DFT results

NbPt6In (P4/mmm)
functional: r²SCAN
absorption cross section per unit volume of a small sphere in water from 400 to 700 nm: 7.8 μm²/μm³
absorption cross section per unit volume of a small sphere in water from 700 to 1350 nm: 2.3 μm²/μm³

C₄H₁₂AlF₅N₁₀ (No. 43)
functional: r²SCAN+rVV10
Pugh ratio (K/G): 2.83
speed of longitudinal sound waves: 5.24 km/s
shear sound velocity: 2.57 km/s
average sound speed v_avg: 2.89 km/s
Debye temperature (Θ_D): 419 K
minimum lattice thermal conductivity κ_min: 1.4 W/(m K)

CdCsCuS₂ (No. 67), same cell size and shape as CsCuCdSe₂
functional: PBE0
calculated electronic band gap: 3.55 eV

Ca₆Se₈Zr (No. 225)
functional: r²SCAN
remark: without LO-TO splitting
highest phonon wavenumber at q = 0 (without LO–TO splitting): 263 cm⁻¹

H₄SrTi (No. 166)
functional: vdW-DF3-opt2
heat of formation: -0.38 eV atom⁻¹

6H-SZn (No. 186), Ti_{Zn} center (site 1 of 3), on 1 of 18 sublattice sites
functional: PBEsol+DMFT
largest screened d-shell local moment in the paramagnetic phase: 1.909 μ_B
largest instantaneous d-shell moment m_inst: 2.088 μ_B

InMnPd₂ (No. 123)
functional: r²SCAN
unscreened free-electron (Drude) plasma energy: 5.82 eV
lowest principal unscreened plasma frequency: 5.04 eV
lowest volume plasmon energy E_p: 11.86 eV
plasmonic quality factor −ε_1/ε_2 at 633 nm: 0.19
solar absorptance α_s (opaque): 35 %
visible light transmission (VLT) through a 10 nm film: 34 %

Cl₅KV (No. 44)
functional: r²SCAN+U+rVV10
absolute value of the nuclear quadrupole coupling constant of vanadium: 10.2 MHz
V NQR frequency ν_NQR (highest line): 2.05 MHz

Nb6NiC4 (Cmcm)
functional: r²SCAN
heat of formation: -0.60 eV atom⁻¹

Cd₂HfO₄ (No. 12), +0.75% (001) biaxial strain
functional: r²SCAN
lowest zone-centre optic mode frequency (negative when imaginary): 55.60 cm⁻¹

amorphous Si₀.₅₈₅C₀.₄₁₅:H (35 at.% H, 2.136 g/cm3)
functional: r²SCAN+rVV10
remark: a learned potential made the glass; the alloy has partly unmixed; this method failed its lab check; its conductivities tend to be low
κ_AF(600 K): 0.883 W/(m K)

CuGaSSe (No. 24)
functional: r²SCAN
stiffness matrix element C44: 49.0 GPa
stiffness matrix element C55: 47.1 GPa
stiffness matrix element C66: 50.0 GPa

Ge₄MoTaV₄Zr₂ (No. 107)
functional: GGA-PBEsol
D(E) averaged from about 0.4 eV below to about 0.4 eV above E_F: 0.566 states/eV per atom
G_Hill: 64.98 GPa
E_VRH: 174.4 GPa
C11: 392.6 GPa
C12: 41.89 GPa
C13: 109.6 GPa

CoSe₂Ti₃Zr₃ (No. 189)
functional: r²SCAN
B_0: 140 GPa

Ca₂IrLa₂ (No. 123)
functional: r²SCAN
L*: 79
CIE a*: 0.00
b* (CIELAB color): 10
CIELAB chroma C*: 10

InPt (No. 12)
functional: r²SCAN
Pt–In nearest-neighbor distance: 2.66 Å